- Cd$_{7}$ZnTe$_{8}$ (cadmium zinc telluride) (space group F-43m): r²SCAN and r²SCAN+rVV10 (remark: signs depend on the cell's orientation) electronic term of the EO tensor element r$_{41}$ 4.69 pm/V
- GaCu$_{2}$BS$_{4}$ (space group I-4): r2SCAN (remark: signs depend on the cell's orientation) electronic term of the EO tensor element r$_{51}$ 1.66 pm/V, electronic term of the EO tensor element r$_{13}$ 1.65 pm/V, electronic term of the EO tensor element r$_{41}$ 0.48 pm/V, electronic term of the EO tensor element r$_{63}$ 0.48 pm/V
- Ag$_{3}$Ga$_{2}$AlSe$_{6}$ (silver gallium aluminum selenide) (space group I-4): r2SCAN (remark: signs depend on the cell's orientation) electronic term of the EO tensor element r$_{41}$ 2.60 pm/V, electronic term of the EO tensor element r$_{63}$ 2.52 pm/V, electronic term of the EO tensor element r$_{13}$ -0.46 pm/V, electronic term of the EO tensor element r$_{51}$ -0.47 pm/V
- LiC$_{5}$H$_{3}$O$_{2}$N$_{4}$·2H$_{2}$O (space group P1): r²SCAN and r²SCAN+rVV10 (remark: signs depend on the cell's orientation) electronic term of the EO tensor element r$_{11}$ -0.39 pm/V, electronic term of the EO tensor element r$_{43}$ -0.42 pm/V, electronic term of the EO tensor element r$_{22}$ 0.27 pm/V, electronic term of the EO tensor element r$_{62}$ -0.34 pm/V, electronic term of the EO tensor element r$_{41}$ 0.33 pm/V, electronic term of the EO tensor element r$_{32}$ -0.39 pm/V
- RbVO$_{6}$S (space group P2$_{1}$2$_{1}$2$_{1}$): r2SCAN (remark: signs depend on the cell's orientation) electronic term of the EO tensor element r$_{63}$ 0.24 pm/V, electronic term of the EO tensor element r$_{41}$ 0.28 pm/V, electronic term of the EO tensor element r$_{52}$ 0.23 pm/V
- MgCa$_{2}$SbAs (space group Cmc2$_{1}$): r²SCAN and r²SCAN+rVV10 (remark: signs depend on the cell's orientation) electronic term of the EO tensor element r$_{33}$ -0.03 pm/V, electronic term of the EO tensor element r$_{42}$ 0.60 pm/V, electronic term of the EO tensor element r$_{51}$ -0.39 pm/V, electronic term of the EO tensor element r$_{23}$ 0.59 pm/V, electronic term of the EO tensor element r$_{13}$ -0.39 pm/V
- InAl$_{3}$As$_{4}$ (indium aluminum arsenide) (space group P-43m): r2SCAN (remark: signs depend on the cell's orientation) electronic term of the EO tensor element r$_{41}$ -1.98 pm/V